First-principles data

LiNbO₃ (C2/c, no. 15)
functional: r2SCAN meta-GGA
n-type DOS effective mass: 8.4 m₀
effective density of states in the conduction band at 300 K: 6.1e+20 cm^-3
gap to the next-higher conduction band: 0.00 eV
mh*: 3.5 m₀
valence-band density-of-states effective mass: 7.2 m₀
effective density of states for holes at T = 300 K: 4.8e+20 cm^-3

Rb₂OsCl₄F₂ (I4/mmm, no. 139)
functional: r2SCAN+rVV10
n-type DOS effective mass: 20 m₀
effective density of states in the conduction band at 300 K: 2.2e+21 cm^-3
CB1–CB2 separation within the CBM spin channel: 0.00 eV
mh*: 2.3 m₀
valence-band density-of-states effective mass: 3.5 m₀
effective density of states for holes at T = 300 K: 1.7e+20 cm^-3

K₃Y₂RhO₆ (C2/m, no. 12)
functional: r2SCAN meta-GGA
n-type DOS effective mass: 8.8 m₀
effective density of states in the conduction band at 300 K: 6.5e+20 cm^-3
gap to the next-higher conduction band: 0.00 eV
mh*: 9.4 m₀
valence-band density-of-states effective mass: 13 m₀
effective density of states for holes at T = 300 K: 1.2e+21 cm^-3

LiPbPuO5 (C2/c)
functional: r2SCAN meta-GGA
n-type DOS effective mass: 7.5 m₀
effective density of states in the conduction band at 300 K: 5.1e+20 cm^-3
CB1–CB2 separation within the CBM spin channel: 0.05 eV
mh*: 3.1 m₀
valence-band density-of-states effective mass: 5.6 m₀
effective density of states for holes at T = 300 K: 3.3e+20 cm^-3

ordered Rb₀.₅K₁.₅MnF₆ (P-4m2, no. 115)
functional: r2SCAN+U
n-type DOS effective mass: 6.0 m₀
effective density of states in the conduction band at 300 K: 3.7e+20 cm^-3
CB1–CB2 separation within the CBM spin channel: 0.06 eV
mh*: 14 m₀
valence-band density-of-states effective mass: 13 m₀
effective density of states for holes at T = 300 K: 1.2e+21 cm^-3

AgAs₂O₆ (C2/m, no. 12)
functional: r2SCAN meta-GGA
n-type DOS effective mass: 2.3 m₀
effective density of states in the conduction band at 300 K: 9e+19 cm^-3
CB1–CB2 separation within the CBM spin channel: 2.61 eV
mh*: 1.3 m₀
valence-band density-of-states effective mass: 3.4 m₀
effective density of states for holes at T = 300 K: 1.6e+20 cm^-3

SnSb₄O₁₂ (I4/mmm, no. 139)
functional: r2SCAN meta-GGA
n-type DOS effective mass: 0.32 m₀
effective density of states in the conduction band at 300 K: 4.6e+18 cm^-3
gap to the next-higher conduction band: 2.41 eV
mh*: 4.8 m₀
valence-band density-of-states effective mass: 9.9 m₀
effective density of states for holes at T = 300 K: 7.9e+20 cm^-3

EuBe₃O₄ (P-62c, no. 190)
functional: r2SCAN meta-GGA
n-type DOS effective mass: 0.39 m₀
effective density of states in the conduction band at 300 K: 6.1e+18 cm^-3
CB1–CB2 separation within the CBM spin channel: 0.43 eV
spin splitting between the conduction band edges: 0.17 eV
energy separation to the next valence band of the same spin: 0.00 eV

Ba₂H₂BrCl (P4mm, no. 99)
functional: r2SCAN meta-GGA
n-type DOS effective mass: 0.56 m₀
effective density of states in the conduction band at 300 K: 1.1e+19 cm^-3
gap to the next-higher conduction band: 1.02 eV
mh*: 1.5 m₀
valence-band density-of-states effective mass: 2.2 m₀
effective density of states for holes at T = 300 K: 8.5e+19 cm^-3

C₁₅H₁₃F (Cc, no. 9)
functional: r2SCAN+rVV10
n-type DOS effective mass: 2.7 m₀
effective density of states in the conduction band at 300 K: 1.1e+20 cm^-3
gap to the next-higher conduction band: 0.02 eV
mh*: 18 m₀
valence-band density-of-states effective mass: 15 m₀
effective density of states for holes at T = 300 K: 1.5e+21 cm^-3

PrSeF (P4/nmm)
functional: r2SCAN meta-GGA
n-type DOS effective mass: 0.45 m₀
effective density of states in the conduction band at 300 K: 7.6e+18 cm^-3
gap to the next-higher conduction band: 1.35 eV
mh*: 0.55 m₀
valence-band density-of-states effective mass: 1.6 m₀
effective density of states for holes at T = 300 K: 5e+19 cm^-3

NaTl₂RuF₆ (Fm-3m, no. 225)
functional: r2SCAN meta-GGA
n-type DOS effective mass: 27 m₀
effective density of states in the conduction band at 300 K: 3.6e+21 cm^-3
CB1–CB2 separation within the CBM spin channel: 0.96 eV
mh*: 20 m₀
valence-band density-of-states effective mass: 14 m₀
effective density of states for holes at T = 300 K: 1.3e+21 cm^-3

Cs₃Tm₂BiTe₆ (C2/m, no. 12)
functional: r2SCAN+rVV10
n-type DOS effective mass: 1.2 m₀
effective density of states in the conduction band at 300 K: 3.2e+19 cm^-3
gap to the next-higher conduction band: 0.24 eV
mh*: 1.4 m₀
valence-band density-of-states effective mass: 3.8 m₀
effective density of states for holes at T = 300 K: 1.8e+20 cm^-3

MnGa₂PuO₈ (Cmmm, no. 65)
functional: r2SCAN meta-GGA
n-type DOS effective mass: 1.2 m₀
effective density of states in the conduction band at 300 K: 3.1e+19 cm^-3
CB1–CB2 separation within the CBM spin channel: 0.35 eV
spin splitting between the conduction band edges: 0.75 eV
mh*: 1.9 m₀
valence-band density-of-states effective mass: 1.7 m₀

Cs₂ThBr₆ (Fm-3m, no. 225)
functional: r2SCAN+rVV10
n-type DOS effective mass: 18 m₀
effective density of states in the conduction band at 300 K: 1.9e+21 cm^-3
gap to the next-higher conduction band: 0.18 eV
mh*: 1.8 m₀
valence-band density-of-states effective mass: 7.1 m₀
effective density of states for holes at T = 300 K: 4.7e+20 cm^-3

RaZn₂O₃ (I4/mmm, no. 139)
functional: r2SCAN meta-GGA
n-type DOS effective mass: 0.23 m₀
effective density of states in the conduction band at 300 K: 2.7e+18 cm^-3
gap to the next-higher conduction band: 2.39 eV
mh*: 1.1 m₀
valence-band density-of-states effective mass: 6.5 m₀
effective density of states for holes at T = 300 K: 4.2e+20 cm^-3